First-principles data

formula  symmetry  functional  result
Cs2NiP2S6  P21/c  r²SCAN+rVV10  avg. Bader vol. (Cs) 36.5 Å³; avg. Bader vol. (Ni) 11.0 Å³; avg. Bader vol. (P) 10.2 Å³; avg. Bader vol. (S) 30.0 Å³
ZrTi$_{2}$NiPd$_{3}$As$_{4}$  No. 6  r2SCAN  avg. Bader vol. (Zr) 13.5 Å³; avg. Bader vol. (Ti) 10.7 Å³; avg. Bader vol. (Ni) 13.2 Å³; avg. Bader vol. (Pd) 18.0 Å³; avg. Bader vol. (As) 20.3 Å³
CaPdGa$_{2}$Al  No. 44  r2SCAN  avg. Bader vol. (Ca) 14.2 Å³; avg. Bader vol. (Pd) 27.5 Å³; avg. Bader vol. (Ga) 21.5 Å³; avg. Bader vol. (Al) 11.2 Å³
LaH$_{2}$At  No. 59  r2SCAN  avg. Bader vol. (La) 21.5 Å³; avg. Bader vol. (H) 8.6 Å³; avg. Bader vol. (At) 41.2 Å³
CaAlSn$_{2}$  No. 139  r2SCAN  avg. Bader vol. (Ca) 15.4 Å³; avg. Bader vol. (Al) 15.2 Å³; avg. Bader vol. (Sn) 37.2 Å³
LiSr$_{3}$FeO$_{6}$  No. 167  r²SCAN+U  avg. Bader vol. (Li) 3.3 Å³; avg. Bader vol. (Sr) 15.9 Å³; avg. Bader vol. (Fe) 6.3 Å³; avg. Bader vol. (O) 14.1 Å³
CsKTlSb  No. 38  r²SCAN+rVV10  avg. Bader vol. (Cs) 44.2 Å³; avg. Bader vol. (K) 26.9 Å³; avg. Bader vol. (Tl) 46.1 Å³; avg. Bader vol. (Sb) 58.3 Å³
Sc$_{5}$ZrPd$_{4}$  No. 123  r2SCAN  avg. Bader vol. (Sc) 11.7 Å³; avg. Bader vol. (Zr) 30.7 Å³; avg. Bader vol. (Pd) 25.3 Å³